First-principles data

When Sn3P4 in P63/m is calculated with PBEsol, the cell volume V (Z = 2) is 410.4 Å³.
We ran r2SCAN+rVV10 on GaPtSe<sub>3</sub> in P-3m1 and found that its cell volume (10 atoms) is 227.6 Å³.
We ran PBEsol on VO<sub>2</sub> in I4<sub>1</sub>/amd and found that its unit cell volume (Z = 4) is 128.7 Å³.
When InSc3BaON in P4/nmm is calculated with r2SCAN, the cell volume V (Z = 2) is 282.2 Å³.